Computed values

HSE06 + spin-orbit coupling run on C12H2AgBr2N4 (space group P-1, no. 2), electrons in the conduction band finished: maximum S²σ/τ at 300 K = 6.3 ×10¹⁰ W/(m K² s), maximum S²σ/τ at 600 K = 6.2 ×10¹⁰ W/(m K² s), maximum S²σ/τ at 900 K = 4.7 ×10¹⁰ W/(m K² s)